First-principles data

We ran r2SCAN+rVV10 on CsTlTiSe3 [C2/m] and found that its unit cell volume is 817.9 Å³ and its number of atoms in the cell is 24.